First-principles data

- La₂Rh₃PtIn₂ [P3m1]: r2SCAN meta-GGA absorption of a small sphere in water (400 to 700 nm) 18 μm²/μm³, absorption of a small sphere in water (700 to 1350 nm) 5.7 μm²/μm³
- Cs₃SbO₄ [Pnma]: r2SCAN+rVV10 bulk modulus 31 GPa
- CdS [R3m], hole carriers: r2SCAN+SOC Seebeck coefficient at 600 K (doping 1e+18 per cm³) 683 μV/K, Seebeck coefficient at 600 K (doping 1e+19 per cm³) 485 μV/K, Seebeck coefficient at 600 K (doping 1e+20 per cm³) 290 μV/K, Seebeck coefficient at 600 K (doping 1e+21 per cm³) 116 μV/K
- GaB₄P₄Sb [I4̄]: r2SCAN meta-GGA lattice constant a 7.651 Å, lattice constant c 4.878 Å, density 4.171 g/cm³, mean distance to the nearest neighbour 2.047 Å, mean distance from P to its 3 nearest neighbours 1.990 Å
- ScNiRhZn [F4̄3m]: r2SCAN meta-GGA absorption of a small sphere in water (400 to 700 nm) 18 μm²/μm³, absorption of a small sphere in water (700 to 1350 nm) 5.3 μm²/μm³
- Ti₅Ta [Cm]: r2SCAN meta-GGA mean Bader basin volume (Ti) 15.6 Å³, mean Bader basin volume (Ta) 26.5 Å³
- Sr₂AgSbO₆ [P2₁/c], at 300 K: r2SCAN meta-GGA frequency below which heat is carried in 100 nm grains (50%) 68 cm-1, frequency below which heat is carried in 100 nm grains (90%) 215 cm-1
- TlErTe₂ [R3̄m]: r2SCAN+rVV10 volume 33 Å³/atom
- Zr₃Ta₂AlC₂ [P3m1]: MGGAC density of states within about 0.2 eV of the Fermi level 0.596 states/eV per atom
- InCdBiCl₆ [P312]: EV93 mean electron effective mass 1.20 m_e
- AgCuHgGeSe₄ [I4̄]: r2SCAN+rVV10 vibrational free energy (50 K) 23 meV/atom, vibrational free energy (100 K) 15 meV/atom, vibrational free energy (200 K) -13 meV/atom, vibrational free energy (298 K) -52 meV/atom, vibrational free energy (600 K) -215 meV/atom, vibrational free energy (1000 K) -491 meV/atom
- MgCo₅Ga₄ [P4/mmm]: r2SCAN meta-GGA states at the Fermi level 0.28 per eV per atom
- MnAs₂O₆ [P3̄1m]: r2SCAN meta-GGA shear modulus 75 GPa, Young's modulus 194 GPa
- single-layer GaS in contact with HfSiS: r2SCAN+rVV10 unrelaxed work of separation 0.250 J/m², spacing 3.339 Å, work function of the contact 4.742 eV, change of vacuum level on adding the sheet -0.006 eV
- Zn(OH)F [Pnma], CB electrons: HSE06+SOC highest power factor over relaxation time (600 K) 7.5 ×10¹⁰ W/(m K² s), highest power factor over relaxation time (900 K) 14 ×10¹⁰ W/(m K² s)
- Sr₃NiInO₆ [P2₁/c]: r2SCAN+U energy above hull 0.0 meV/atom, density 5.93 g/cm³